Simulation summary

| compound | space group | system | theory | d$_{max}$ from Ge to its first coordination shell [Å] | (010) out-of-plane strain [%] |
|---|---|---|---|---|---|
| monoclinic CaGe$_3$S$_4$ | No. 6 | (010) plane strained biaxially by -1.2% | rVV10 | 3.106 | 0.707 |